Simulation summary

formula	space group	functional	unit cell volume (hexagonal axes) [Å³]	number of atoms in the cell	volume per atom [Å³]
rhombohedral HfTaCSi	No. 160	SevenNet-l3i5 (machine-learned potential)	177.6	12	14.80